formula & symmetry & case & method & average Mössbauer isomer shift (IS) referenced to InSb [mm/s] \\
\hline
GaSb3Se6 & Cmc21 & 121Sb Mössbauer spectrum & r2SCAN+rVV10 & -5.98 \\